r²SCAN predicts that triclinic C16H20FeLiN [P-1] has a r2SCAN-calculated gap in the absence of spin-orbit effects of 3.06 eV.
r²SCAN predicts that Pb3SnBr6Cl2 [C2/m] has a r2SCAN-calculated gap in the absence of spin-orbit effects of 2.40 eV.
r²SCAN gives monoclinic C16H16S2 [P2_1/c] a r2SCAN-calculated gap in the absence of spin-orbit effects of 2.55 eV.
r²SCAN gives AcAgCl4 [C2/m] a r2SCAN-calculated gap in the absence of spin-orbit effects of 3.14 eV.
r²SCAN gives C10H11ClN2O2S [P-1] a r2SCAN-calculated gap in the absence of spin-orbit effects of 3.16 eV.
r²SCAN gives Cs2LaLuS4 [P-3m1] a r2SCAN-calculated gap in the absence of spin-orbit effects of 2.57 eV.